{"compound": "NaCu2VO4", "space_group": "I-42m", "method": "DFT (r2SCAN)", "total magnetic moment [μB per formula unit]": 0.00}
{"compound": "CsSbF6", "space_group": "F-43m", "method": "PBE0", "total magnetic moment [μB per formula unit]": 0.00}